Computed values

Calculations on cubic HfTaCo4 [F-43m] with r²SCAN yield a net spin moment of 0.8 μB/atom.
Calculations on p-type conduction in monoclinic gold(III) phosphate [C2/c] with HSE06 + SOC yield a Seebeck coefficient S at T = 600 K and doping concentration 1e+18 cm⁻³ of 813 uV/K, a Seebeck coefficient S at T = 600 K and doping concentration 1e+19 cm⁻³ of 615 uV/K, a Seebeck coefficient S at T = 600 K and doping concentration 1e+20 cm⁻³ of 416 uV/K and a Seebeck coefficient S at T = 600 K and doping concentration 1e+21 cm⁻³ of 216 uV/K.
Calculations on cubic Ce3GaN [Pm-3m] with MACE-MPA-0 (machine-learned potential) yield a min. optical phonon freq. at Γ (imag. as negative) of 55.18 1/cm.
Calculations on Fm-3m Al (110) on a Pmc21 ScAlN2 (110) [wurtzite (10-10)] substrate with r2SCAN+rVV10 with HSE06 band edges (remark: this method failed a lab check: a barrier's change between two metals on one substrate) yield an electron injection barrier of 1.45 eV and a hole injection barrier of 2.76 eV.
Calculations on electron carriers in orthorhombic LuY7O12 [I212121] with HSE06 + SOC yield a largest ratio of power factor to scattering time at 300 K of 2.9 ×10¹⁰ W/(m K² s), a largest ratio of power factor to scattering time at 600 K of 7.8 ×10¹⁰ W/(m K² s) and a largest ratio of power factor to scattering time at 900 K of 13 ×10¹⁰ W/(m K² s).
Calculations on Ti2TlC MAX phase with r2SCAN, harmonic yield a maximum phonon energy ħω_max (r²SCAN) of 639 1/cm, a lowest phonon frequency at cell-doubling wave vectors from r2SCAN (negative values denote imaginary modes) of 32 1/cm, a r2SCAN ratio of the top to the bottom of the first phonon gap (1 if gapless) of 1.04 and a CV per unit volume at 298 K (r²SCAN, harmonic) of 2.21 MJ/(m³·K).
Calculations on monoclinic ThNb3O9 [P21/m] with r²SCAN yield a D(EF) of 0.10 per eV per atom.
Calculations on the (211) facet of cubic Bi12RuO20 [I23] with r²SCAN (remark: perhaps lowered by a distortion) yield a surface energy σ of 0.5 J/m².
Calculations on skutterudite EuRu4P12 with r²SCAN yield a P–P nearest-neighbor distance of 2.28 Å, a distance between the nearest ruthenium and phosphorus atoms of 2.36 Å and a distance between the nearest europium and phosphorus atoms of 3.12 Å.
With r2SCAN+rVV10, we obtain for triclinic Ni2O(SO4)2·9H2O [P1] a ΔEf of -1.1 eV/atom.
With r2SCAN + SOC, we obtain for holes in MoN2 [P63/mmc] (remark: The undoped crystal's own electrons and holes change the coefficient by 10 μV/K or more up to 10¹⁸ per cm³ at 900 K, and the second set's often at heavier doping and lower temperature too. Those values hang on the gap, and on giving electrons and holes the same relaxation time. r2SCAN usually makes a gap too narrow. HSE06 gives these bands a gap of 1.50 eV) a Seebeck coefficient S at T = 600 K and doping concentration 1e+18 cm⁻³ of 594 uV/K, a Seebeck coefficient S at T = 600 K and doping concentration 1e+19 cm⁻³ of 398 uV/K, a Seebeck coefficient S at T = 600 K and doping concentration 1e+20 cm⁻³ of 216 uV/K and a Seebeck coefficient S at T = 600 K and doping concentration 1e+21 cm⁻³ of 80 uV/K.
With LAK, we obtain for alpha-ditantalum carbide [P-3m1] a length of lattice vector a of 3.129 Å and a c-axis lattice parameter of 4.983 Å. In the lab, Ta2C (P-3m1) shows a = 3.091 Å (α, hexagonal).
With r²SCAN, we obtain for hexagonal Y4SnN3 [P63/mmc] a free-carrier plasma energy without interband screening of 3.33 eV, a smallest principal value of unscreened ħω_p of 1.50 eV, a lowest plasmon energy of 12.90 eV, a −ε1/ε2 at 633 nm of 0.25, a solar absorptance of an opaque sample of 51 % and a T_lum (film thickness 10 nm) of 53 %.
Calculations on orthorhombic RuRh2Pt2 [Immm] with r²SCAN yield an average interband contribution to Im(ε) in the 800–2500 nm range of 107.
With r2SCAN+rVV10, we obtain for trigonal Hf2Te3Se [P-3m1] a mean Bader effective charge QB of Hf of 1.88 e, a mean Bader effective charge QB of Te of -0.89 e and a mean Bader effective charge QB of Se of -1.09 e.
Calculations on orthorhombic CsRbMgCd2Te4 [P212121] with r2SCAN+rVV10 yield a net spin moment of 0.0 μB/atom.